Simulation summary

r²SCAN gives Ag3SF in R3 a unit cell volume (hexagonal axes) of 2191 Å³ and a number of formula units Z of 24.
PET-MAD-S 1.6 (machine-learned potential) predicts that CuGaTe₂ in I4₁/amd, #141 has a unit cell volume (Z = 4) of 363.7 Å³.
r²SCAN+SOC predicts that Hf3MoC4 in I4/mmm has a unit cell volume of 189.4 Å³ and a number of atoms in the cell of 16.
PET-OMAD-S (machine-learned potential) gives Nb4CN3 in P4/mmm a unit cell volume of 85.07 Å³, a number of formula units Z of 1 and a volume per atom of 10.63 Å³.
MACE-MPA-0 (machine-learned potential) gives Ti₂RuOs in Fm-3m, #225 a unit cell volume (16 atoms) of 235.1 Å³.
r²SCAN+rVV10 predicts that AsTeI in P3m1, #156 has a unit cell volume of 96.00 Å³ and a number of formula units Z of 1.
optB88-vdW predicts that Zr₂InC MAX phase has a unit cell volume of 147.4 Å³ and a number of atoms in the cell of 8.
RPBE predicts that TiGe2 in Immm has a unit cell volume (Z = 2) of 100.8 Å³.
r²SCAN gives InGa₄P₄As in Cm, #8 a unit cell volume of 434.9 Å³, a number of formula units Z of 2 and a volume per atom of 21.75 Å³.
GGA-PBEsol predicts that AgAlTe₂ in Pm, #6 has a unit cell volume (16 atoms) of 430.9 Å³ and a volume per atom of 26.93 Å³.
HSE06+D3 gives K₄Li₂BiSb in Pmma, #51 a unit cell volume of 507.8 Å³ and a number of atoms in the cell of 16.
HSE06 gives Sc2AgIn in Fm-3m a unit cell volume of 343.1 Å³ and a number of atoms in the cell of 16.
r²SCAN+D3 gives Li₂Pd₃B in P4₃32, #212 a unit cell volume (Z = 4) of 304.3 Å³ and a volume per atom of 12.68 Å³.
GGA-PBE gives tetragonal SrC₂ in I4/mmm, #139 a unit cell volume (Z = 2) of 115.4 Å³ and a volume per atom of 19.24 Å³.
r²SCAN+rVV10 predicts that Ti₃N₂ in Immm, #71 has a unit cell volume of 112.7 Å³, a number of formula units Z of 2 and a volume per atom of 11.27 Å³.
HSE06 gives Ag4Ga3 in Cm a unit cell volume (14 atoms) of 245.1 Å³ and a volume per atom of 17.51 Å³.